crystal & symmetry & method & remark & net moment per formula unit [μB] \\
\hline
Eu-Co compound EuCo$_{5}$ & #63 & r2SCAN & - & 1.66 \\
CrTiCN & R3m & r2SCAN & another spin order may be lower & 2.49 \\
Cs2LiOsO6 & Fmm2 & r2SCAN & - & 0.00 \\
platinum bromide (PtBr$_{4}$) & #14 & r²SCAN+rVV10 & - & 0.00 \\
GaAl3O6 & Pna21 & r2SCAN & - & 0.00 \\
lanthanum cerium bromide (LaCeBr$_{6}$) & #174 & r2SCAN & - & 1.00 \\
zirconium tungsten nitride (Zr$_{15}$WN$_{16}$) & #164 & r2SCAN & - & 1.56 \\
Rb3Cu5Se5 & C2221 & PBEsol & - & 0.00 \\